Calculated properties

| Compound | Symmetry | Functional | Result |
|---|---|---|---|
| HfSiS | P4/nmm, tetragonal | r²SCAN+rVV10 | mass density 8.01 g/cm3; decomposition energy ΔE_d (compound minus competing phases) -104 meV atom⁻¹; cohesive energy 6.16 eV atom⁻¹; DOS at E_F 0.12 per eV per atom |
| KCuMnS2 | I-4m2, tetragonal | r2SCAN | mass density 3.61 g/cm3; cohesive energy 3.81 eV atom⁻¹ |